{"compound": "Fe3Pd6Al", "space_group": "P21/m", "method": "r²SCAN", "nearest neighbours (Fe–Pd) [Å]": 2.57, "nearest neighbours (Pd–Al) [Å]": 2.59, "nearest neighbours (Pd–Pd) [Å]": 2.67}